Calculated properties

GdBi₁₅O₁₆(SO₃)₈(011̄) surface (#1); r2SCAN; specific surface energy 0.44 J/m^2
Zr₃TiRh₂ (#99); r2SCAN; number of interstitial electrons per formula unit 0.24
Zn₄S₃Cl₂ (#36); r²SCAN+rVV10; cell volume per atom 20.7 Å³/atom
MgScNb₂N₅ (#8); r2SCAN; calculated min. direct gap 1.57 eV
Sr₂CdZnO₂S₂ (#156); r2SCAN; in-plane (ab) hole effective mass 0.93 m0; c-axis hole effective mass 12 m0
SrMg₂Ga₂N₄ (#8), T = 300 K; r2SCAN; phonon frequency below which 50% of the heat is carried for a grain size of 100 nm 106 cm-1; phonon frequency below which 90% of the heat is carried for a grain size of 100 nm 307 cm-1
Cu₂Ga₂Se₃S (#5); r2SCAN; maximum squared thickness-shear coupling factor 0.0 %; maximum e31,f 0.05 C/m²; maximum energy harvesting figure of merit 0 GPa
Ag2ZrTe3 (C2/m), electrons; HSE06+SOC; S (900 K, doping 1e+18 cm⁻³) -114 uV/K; S (900 K, doping 1e+19 cm⁻³) -435 uV/K; S (900 K, doping 1e+20 cm⁻³) -268 uV/K; S (900 K, doping 1e+21 cm⁻³) -81 uV/K
Pd₂Si/AlP(001) Schottky junction; r²SCAN with HSE06 band edges (remark: this method failed a lab check: a barrier's change between two contacts on one III–V crystal; this method failed a lab check: a barrier's change between two nitrides or other such compounds on Si or Ge); electron barrier height 0.82 eV; hole barrier height 1.44 eV
TaGa (#63); HSE06; cell volume per atom 16.2 Å³/atom
tetragonal GeO₂(100)/hexagonal SrCuAs(0001), coincidence cell 3; r²SCAN+rVV10 with HSE06 band edges; valence band offset of GeO₂ with respect to SrCuAs -3.80 eV; conduction band offset of GeO₂ with respect to SrCuAs -0.579 eV
YWN₃ (#11), T = 600 K; r2SCAN; lattice thermal conductivity κL 4.5 W/mK; lattice thermal conductivity κl in the absence of isotopic disorder 4.5 W/mK; phonon thermal conductivity for a grain size of 100 nm 3.5 W/mK; lattice thermal diffusivity (D_lat) 1.9 mm²/s; isochoric heat capacity per unit volume 2.41 MJ/(m³ K); heat-capacity-weighted anharmonic phonon linewidth as a percentage of frequency 4.3